DFT results

| Formula | Symmetry | Theory | Result | lab value |
|---|---|---|---|---|
| pyrite-type NiSe2 | Pa-3, no. 205 | r2SCAN | molar heat capacity at constant volume at 50 K 19.8 J/(mol K); molar heat capacity at constant volume at 100 K 48.6 J/(mol K); molar heat capacity at constant volume at 200 K 66.3 J/(mol K); molar heat capacity at constant volume at 298 K 70.8 J/(mol K); molar heat capacity at constant volume at 600 K 73.8 J/(mol K); molar heat capacity at constant volume at 1000 K 74.4 J/(mol K) | heat capacity 18.04 cal/(mol K) (298 K) |
| Zr23IrN12 | Pmm2, no. 25 | a learned potential, harmonic, on a structure that the potential relaxed and DFT didn't | first phononic band gap edge ratio from a machine-learned interatomic potential (upper/lower, 1 when there is no gap) 1.32; EZP (ML potential) 53.8 meV per atom; vibrational contribution to the entropy at T = 298 K (ML potential) 842 J/(mol K) | - |
| ScV2Al4 | I4/mmm, no. 139 | r2SCAN | ΔE_hull 0.0 meV per atom; cohesive energy 4.41 eV/atom; Fermi-level density of states 0.36 per eV per atom; unrenormalised electronic heat capacity coefficient 5.95 mJ/(mol K²); mass per unit volume 3.73 g/cm^3 | - |
| PaTi4S8 | R-3m, no. 166 | r2SCAN | ΔE_hull 3 meV per atom; cohesive energy 5.45 eV/atom; Fermi-level density of states 0.39 per eV per atom; unrenormalised electronic heat capacity coefficient 12.0 mJ/(mol K²); mass per unit volume 4.33 g/cm^3; SOC-corrected formation energy -1.706 eV/atom | - |